1. YCu₂O₄ [C2/c]: r²SCAN elastic constant (C11) 242 GPa, elastic constant (C12) 116 GPa, elastic constant (C13) 127 GPa, elastic constant (C22) 403 GPa, elastic constant (C23) 123 GPa, elastic constant (C33) 233 GPa